Computed values

Calculations on ThTcAl [Pnma, orthorhombic] with DFT (r2SCAN) yield a unscreened plasma energy of free electrons of 2.30 eV, a least unscreened plasma energy over polarisations of 1.88 eV, a lowest plasmon of 15.92 eV, a sunlight absorbed by an opaque piece of 43 %, a daylight through a 10 nm film of 15 % and a width of hyperbolic range of 0.00 eV.